DFT results

TiNi₈Zn₃ (space group Pmma) by DFT-r2SCAN (remark: the magnetic order is undecided) -> magnetic moment 0.74 μB per formula unit
CaNi6 (space group I4/mmm) by DFT-r2SCAN -> magnetic moment 3.35 μB per formula unit
AgIr₃O₈ (space group C2/m) by DFT-r2SCAN -> magnetic moment 0.00 μB per formula unit
ZrMoS₃Te (space group P3m1) by BEEF-vdW -> magnetic moment 0.00 μB per formula unit